Al1 Os1 Ru1 Ta1 in #216 | r2SCAN meta-GGA | real part of the dielectric constant at a wavelength of 633 nm 30 | optical dielectric constant (imaginary part, 633 nm) 16
Al2 Li1 Pt1 in #225 | r2SCAN meta-GGA | real part of the dielectric constant at a wavelength of 633 nm -5.4 | optical dielectric constant (imaginary part, 633 nm) 1.5
Sr3Ag4Sn2 in C2/m | r2SCAN meta-GGA | real part of the dielectric constant at a wavelength of 633 nm -3.6 | optical dielectric constant (imaginary part, 633 nm) 19
Ge1 Hf3 Sb2 Zr3 in #189 | r2SCAN meta-GGA | real part of the dielectric constant at a wavelength of 633 nm -4.8 | optical dielectric constant (imaginary part, 633 nm) 27
In1 Sc2 Te4 in #63 | r2SCAN+rVV10 | real part of the dielectric constant at a wavelength of 633 nm 14 | optical dielectric constant (imaginary part, 633 nm) 12
Sc1 Se1 in #187 | r2SCAN meta-GGA | real part of the dielectric constant at a wavelength of 633 nm 6.2 | optical dielectric constant (imaginary part, 633 nm) 8.2
BaLaAl4 in F-43m | r2SCAN meta-GGA | real part of the dielectric constant at a wavelength of 633 nm -5.0 | optical dielectric constant (imaginary part, 633 nm) 19
Ge2 Ir1 Pd1 Y1 in #119 | r2SCAN meta-GGA | real part of the dielectric constant at a wavelength of 633 nm 0.18 | optical dielectric constant (imaginary part, 633 nm) 13
Ga5 La2 Rh3 in #72 | r2SCAN meta-GGA | real part of the dielectric constant at a wavelength of 633 nm -1.1 | optical dielectric constant (imaginary part, 633 nm) 17
PdAg2Zn in P4/mmm | r2SCAN meta-GGA | real part of the dielectric constant at a wavelength of 633 nm -11 | optical dielectric constant (imaginary part, 633 nm) 16
Pd3 Pt1 Sc4 in #166 | r2SCAN meta-GGA | real part of the dielectric constant at a wavelength of 633 nm -5.5 | optical dielectric constant (imaginary part, 633 nm) 5.7
Ag1 Pt3 Si4 Y2 in #115 | r2SCAN meta-GGA | real part of the dielectric constant at a wavelength of 633 nm -2.9 | optical dielectric constant (imaginary part, 633 nm) 11
Al4 Au1 La2 Pt3 in #115 | r2SCAN meta-GGA | real part of the dielectric constant at a wavelength of 633 nm -8.3 | optical dielectric constant (imaginary part, 633 nm) 13
Cu1 Pt9 Ta2 in #123 | r2SCAN meta-GGA | real part of the dielectric constant at a wavelength of 633 nm 9.6 | optical dielectric constant (imaginary part, 633 nm) 33
Cr1 Rh2 Ti3 in #123 | r2SCAN meta-GGA | real part of the dielectric constant at a wavelength of 633 nm 1.8 | optical dielectric constant (imaginary part, 633 nm) 21
Ca1 Hf1 Pt2 Ti1 in #119 | r2SCAN meta-GGA | real part of the dielectric constant at a wavelength of 633 nm 2.2 | optical dielectric constant (imaginary part, 633 nm) 13
Hf2 In1 Zn1 in #123 | r2SCAN meta-GGA | real part of the dielectric constant at a wavelength of 633 nm -0.07 | optical dielectric constant (imaginary part, 633 nm) 15
Ru2 Sc1 Y1 in #225 | r2SCAN meta-GGA | real part of the dielectric constant at a wavelength of 633 nm 3.5 | optical dielectric constant (imaginary part, 633 nm) 10
CaLaPt2As2 in P-3m1 | r2SCAN meta-GGA | real part of the dielectric constant at a wavelength of 633 nm -0.37 | optical dielectric constant (imaginary part, 633 nm) 8.8
Cu1 Mn1 Pd2 in #123 | r2SCAN meta-GGA | real part of the dielectric constant at a wavelength of 633 nm 1.3 | optical dielectric constant (imaginary part, 633 nm) 29
C1 Ge2 Ru2 Y2 in #12 | r2SCAN meta-GGA | real part of the dielectric constant at a wavelength of 633 nm 6.2 | optical dielectric constant (imaginary part, 633 nm) 16
Fe4 Mg1 Nb1 in #216 | r2SCAN meta-GGA | real part of the dielectric constant at a wavelength of 633 nm 2.8 | optical dielectric constant (imaginary part, 633 nm) 25
Al1 Cr1 Rh1 Ti1 in #216 | r2SCAN meta-GGA | real part of the dielectric constant at a wavelength of 633 nm 12 | optical dielectric constant (imaginary part, 633 nm) 29
orthorhombic IrSi | r2SCAN meta-GGA | real part of the dielectric constant at a wavelength of 633 nm 13 | optical dielectric constant (imaginary part, 633 nm) 7.8